DFT results

crystal; space group; functional; result
tetragonal Li2FeI4; P-42m; r2SCAN+rVV10; "conventional cell volume 239.0 Å³; number of atoms in the cell 7"
rhombohedral Ba2ZnTeO6; R-3m; r2SCAN; "volume of the unit cell (hexagonal axes, 60 atoms) 846.6 Å³; volume per atom 14.11 Å³"